Task: estimate the r²SCAN result for Co3Si7 (#229).
Answer: bulk modulus B 186 GPa

Task: estimate the r²SCAN result for tetragonal Ru2Sn3.
Answer: plasma frequency 0.52 eV, root-mean-square Fermi velocity 2.39 ×10⁵ m/s, ρ_0λ product 619 ×10⁻¹⁶ Ω m², lowest Drude plasma frequency 0.44 eV, maximum Drude plasma frequency 0.66 eV and ρλ product along the best axis 550 ×10⁻¹⁶ Ω m²

Q: What does r²SCAN+U give for CrMoO4 (#15)?
A: The mean local plus induced spin moment per Cr atom is 4 μ_B.

Q: What does r²SCAN give for Mg4In2Sn3 (#2)?
A: The real part of the dielectric constant at a wavelength of 633 nm is -32 and the optical dielectric constant (imaginary part, 633 nm) is 25.

Task: estimate the r²SCAN result for LaCu2SbAs (P4/nmm).
Answer: formation energy per atom -0.69 eV/atom

Q: What does r²SCAN+U give for Sr4NiRuO8 (#65)?
A: The N_4d(E_F) of Sr in states/(eV·Sr atom) is 0.009, the N_3d(E_F) of Ni in states/(eV·Ni atom) is 0.070, the N_4d(E_F) of Ru in states/(eV·Ru atom) is 0.35 and the N_2p(E_F) of O in states/(eV·O atom) is 0.076.

Task: estimate the GGA-PBEsol result for RbMgAuS2 (#67).
Answer: frequency of the lowest Γ-point optical mode (negative values denote imaginary frequencies) 16.56 cm-1

In experiments on Al2O3 (phase not stated), the formation enthalpy is -1669.8 kJ/mol (298 K).
Q: What does r²SCAN give for Al2O3 (#58)?
A: The formation energy per atom is -3.17 eV/atom.

Q: What does r²SCAN+SOC give for electrons as charge carriers in Cs3As5O9 (#157)?
A: The highest power factor normalised by the relaxation time at 300 K is 3.8 ×10¹⁰ W/(m K² s), the highest power factor normalised by the relaxation time at 600 K is 10 ×10¹⁰ W/(m K² s) and the highest power factor normalised by the relaxation time at 900 K is 16 ×10¹⁰ W/(m K² s).

Task: estimate the r²SCAN+rVV10 result for InSb (111)A covered by ZrNi3 (0001).
Answer: shortest interfacial contact distance 2.41 Å and interface dipole barrier 0.55 eV

Q: What does r²SCAN+SOC give for electrons as charge carriers in Ag2Se (#62) (remark: The undoped crystal's own electrons and holes change the coefficient by 10 μV/K or more up to 10¹⁹ per cm³ at 300 K, up to 10²⁰ at 600 K and up to 10²⁰ at 900 K, and the second set's often at heavier doping and lower temperature too. Those values, of which some even have their sign reversed, hang on the gap, and on giving electrons and holes the same relaxation time. r2SCAN usually makes a gap too narrow. HSE06 gives these bands a gap of 0.28 eV)?
A: The thermoelectric power (TEP) at 300 K with doping of 1e+18 per cubic centimetre is -2 uV/K, the thermoelectric power (TEP) at 300 K with doping of 1e+19 per cubic centimetre is -106 uV/K and the thermoelectric power (TEP) at 300 K with doping of 1e+20 per cubic centimetre is -58 uV/K.

Q: What does r²SCAN give for the (2-1-11) surface of Bi2Ti2O7 (P31)?
A: The γ_surf is 0.83 J m-2.

Q: What does r²SCAN give for CaSeO3 (Pnma)?
A: The formation energy per atom is -2.02 eV/atom.

Task: estimate the r²SCAN+rVV10 result for Cu2AsTe4 (#111).
Answer: volume per atom 27.6 Å³/atom

Q: What does r²SCAN give for La3Cu3Zn8 (#71)?
A: The number of electrons in occupied 3d states per Zn atom is 9.9 and the Zn 3d-band center vs. E_F (occupied states) is -7.44 eV.

Q: What does r²SCAN+rVV10 give for P63/mmc PdTe(10-11) on R-3c TeO3(12-32) (remark: this method failed a lab check: work of separation)?
A: The work of separation (WoS) is 1.35 J m-2.